trigonal AlHfN3Ti3 (#164)
functional: CHGNet 0.3.0 (machine-learned potential)
unit cell volume: 193.1 Å³
number of formula units Z: 2
volume per atom: 12.07 Å³

L10 iron platinum (#123)
functional: AM05
cell volume V (Z = 1): 26.71 Å³
volume per atom: 13.36 Å³

cubic LuPtSn (#216)
functional: r²SCAN
volume of the conventional unit cell: 277.7 Å³
number of formula units Z: 4
volume per atom: 23.14 Å³

rhombohedral MgSSeZn (#160)
functional: PET-OMAD-S (machine-learned potential)
unit cell volume (hexagonal axes): 215.7 Å³
number of formula units Z: 3
volume per atom: 17.98 Å³